With rev-vdW-DF2, we obtain for Ga<sub>2</sub>Mg<sub>2</sub>O<sub>2</sub>Se<sub>3</sub> [P-3m1, No. 164] a unit-cell volume (Z = 1) of 167.9 Å³.
Calculations on tavorite CrFLiO<sub>4</sub>P with r2SCAN+U yield a volume of the conventional unit cell of 168.8 Å³ and a number of formula units Z of 2.
Calculations on Ag<sub>2</sub>Ba<sub>3</sub>C<sub>6</sub>S<sub>4</sub> [R32, No. 155] with r2SCAN+rVV10 yield a volume of the conventional unit cell (hexagonal axes, Z = 3) of 888.8 Å³.
Calculations on BeCd<sub>4</sub>MgTe<sub>8</sub>Zn<sub>2</sub> [Cm, No. 8] with PBEsol yield a unit cell volume of 985.4 Å³, a number of formula units Z of 2 and a volume per atom of 30.79 Å³.
Calculations on SnSi<sub>3</sub> (tin silicide) [Fmm2, No. 42] with PET-OMat-S (machine-learned potential) yield a unit cell volume of 402.0 Å³, a number of formula units Z of 4 and a volume per atom of 25.13 Å³.
With SOGGA, we obtain for purple plague (AuAl<sub>2</sub>) [Fm-3m, No. 225] a unit cell volume of 214.5 Å³ and a number of formula units Z of 4.
With r2SCAN+rVV10, we obtain for AcHTe [P-6m2, No. 187] a unit cell volume of 76.11 Å³ and a number of atoms in the cell of 3.
With r2SCAN, we obtain for LaCuAuGe<sub>2</sub> (lanthanum copper gold germanide) [I-4m2, No. 119] a volume of the unit cell (10 atoms) of 195.3 Å³.
Calculations on GaAlN2 [Cm] with PBEsol yield a cell volume of 174.6 Å³, a number of formula units Z of 4 and a volume per atom of 10.91 Å³.
With r2SCAN+rVV10, we obtain for NaBeCl<sub>3</sub> (sodium beryllium chloride) [P-1, No. 2] a unit cell volume (Z = 2) of 228.4 Å³.
With PET-OMat-S (machine-learned potential), we obtain for Ni6PGaSn [P-6] a cell volume (Z = 1) of 112.8 Å³.
Calculations on AlCdCuHgSe<sub>4</sub> [I-4, No. 82] with r2SCAN yield a unit-cell volume (16 atoms) of 402.1 Å³ and a volume per atom of 25.13 Å³.
Calculations on MnTi<sub>2</sub>S<sub>4</sub> (manganese titanium sulfide) [C2/m, No. 12] with r2SCAN yield a unit cell volume of 248.5 Å³, a number of atoms in the cell of 14 and a volume per atom of 17.75 Å³.
Calculations on Ga4PAs3 [Amm2] with SevenNet-l3i5 (machine-learned potential) yield a unit cell volume of 366.7 Å³ and a number of atoms in the cell of 16.
Calculations on alpha-lead fluoride with vdW-DF-C09 yield a unit cell volume (12 atoms) of 187.2 Å³.
With PBE, we obtain for tetragonal WSi2 [I4/mmm] a volume of the conventional unit cell of 81.74 Å³ and a number of formula units Z of 2.
With PBEsol, we obtain for SC16 gallium arsenide [Pa-3, No. 205] a unit cell volume (16 atoms) of 332.4 Å³ and a volume per atom of 20.77 Å³.
With r2SCAN, we obtain for the Ca-Ni-Ga compound CaNiGa<sub>3</sub> [I4mm, No. 107] a volume of the conventional unit cell (10 atoms) of 179.0 Å³ and a volume per atom of 17.90 Å³.
Calculations on As<sub>3</sub>Ga<sub>2</sub>In<sub>2</sub>N [Pm, No. 6] with MACE-MPA-0+D3(BJ) (machine-learned potential) yield a unit-cell volume (Z = 1) of 175.4 Å³.
Calculations on the Fe-Pt-Al compound Fe<sub>4</sub>PtAl<sub>5</sub> [P4/mmm, No. 123] with r2SCAN yield a volume of the unit cell of 126.9 Å³, a number of atoms in the cell of 10 and a volume per atom of 12.69 Å³.
Calculations on NaSi3BO8 [P-1] with r2SCAN0 yield a unit-cell volume of 290.2 Å³ and a number of formula units Z of 2.
Calculations on KY<sub>3</sub>Zn<sub>4</sub>Te<sub>2</sub> (potassium yttrium zinc telluride) [R-3m, No. 166] with r2SCAN yield a unit cell volume (hexagonal axes, 30 atoms) of 785.7 Å³.
Calculations on K<sub>2</sub>MgH<sub>4</sub> (potassium magnesium hydride) [I4/mmm, No. 139] with HSE06 yield a volume of the conventional unit cell of 219.2 Å³, a number of formula units Z of 2 and a volume per atom of 15.66 Å³.
Calculations on hafnium tin carbide MAX phase with r2SCAN+D4 yield a unit-cell volume (8 atoms) of 137.7 Å³.